First-principles data

[PBEsol] La2YGa6 (R-3m): bulk modulus = 77 GPa
[r2SCAN] tin germanide SnGe₃ (P4̄m2): bulk modulus = 61 GPa
[r2SCAN] YCo2Al9 (P6/mmm): bulk modulus = 100 GPa
[r2SCAN] WRh2Ir (Ama2): bulk modulus = 336 GPa
[r2SCAN] dicalcium aluminate (Fmmm): bulk modulus = 147 GPa
[r2SCAN] Sc8InS4 (I4/m): bulk modulus = 81 GPa
[r2SCAN] LiAl₄ intermetallic (I4/m): bulk modulus = 71 GPa
[PBEsol] CaPtGa₆ intermetallic (P4/mmm): bulk modulus = 78 GPa
[r²SCAN+rVV10] nickel cobalt telluride NiCoTe₄ (C2/m): bulk modulus = 51 GPa
[r2SCAN] Zr2NiGeSi (C2/m): bulk modulus = 157 GPa
[r²SCAN0] alpha-chromium metal: bulk modulus = 84 GPa [experiment: bulk modulus = 160.1 GPa (293 K)]
[r2SCAN] zinc silicofluoride (R3̄): bulk modulus = 39 GPa
[r²SCAN+U] MnV2O6 (Pbcn): bulk modulus = 135 GPa
[r2SCAN] Cu₂AlSe₂S (Cc): bulk modulus = 77 GPa
[r2SCAN] Pd2AgGa2 (P4/mbm): bulk modulus = 141 GPa
[SevenNet-l3i5 (machine-learned potential)] HfZrTi2N4 (Pmm2): bulk modulus = 276 GPa
[r²SCAN+rVV10] barium bismuth arsenide Ba₄Bi₅As₂ (P2/m): bulk modulus = 39 GPa
[r2SCAN] Ca₆Mg₅Ag intermetallic (Cmmm): bulk modulus = 28 GPa
[r2SCAN] Ta4Zn5 (I4/mmm): bulk modulus = 149 GPa
[r2SCAN] C49 hafnium digermanide: bulk modulus = 121 GPa
[r2SCAN] ZrCu₂Al₂ intermetallic (P4/nmm): bulk modulus = 128 GPa
[r²SCAN+rVV10] zinc-blende GeSi (F-43m): bulk modulus = 86 GPa
[r²SCAN+rVV10] Si(SO₄)₂ (C2/c): bulk modulus = 23 GPa
[r²SCAN+U] iron titanium oxide FeTiO₄ (I4̄m2): bulk modulus = 167 GPa
[r2SCAN] Sc3In3TiS8 (R-3m): bulk modulus = 44 GPa
[r2SCAN] cotunnite-type calcium hydride: bulk modulus = 49 GPa
[r2SCAN] SrMg2Ir4Si4 (I-42m): bulk modulus = 150 GPa
[r²SCAN+rVV10] C₁₂H₂₀Si₂ (C222₁): bulk modulus = 10 GPa
[r2SCAN] MgZnGa2 (Pnma): bulk modulus = 66 GPa
[r2SCAN] lithium germanide Li₇Ge₂ (Cmmm): bulk modulus = 33 GPa
[r2SCAN] titanium oxide Ti₅O (C2/c): bulk modulus = 145 GPa
[PBEsol] Sr₂Cu intermetallic (I4/mcm): bulk modulus = 23 GPa